| crystal | space group | functional | result |
|---|---|---|---|
| BeCdSnO₄ | I4̄ | MACE-MPA-0 (machine-learned potential) | cell volume V (Z = 2) 194.9 Å³ |
| InGa₂SbAs₂ | C2 | DFT (PBEsol) | volume of the unit cell (12 atoms) 318.0 Å³ |
| InGa₃As₄ | Amm2 | DFT (r2SCAN) | volume of the conventional unit cell 386.6 Å³; number of formula units Z 2 |
| Pb₄SSe₃ | Cmmm | SOGGA | volume of the unit cell 437.0 Å³; number of formula units Z 2 |